r2SCAN meta-GGA run on YF3 (yttrium fluoride) [Cmcm, #63] finished: elastic constant (C44) = 32.7 GPa, elastic constant (C55) = 74.1 GPa, elastic constant (C66) = 47.2 GPa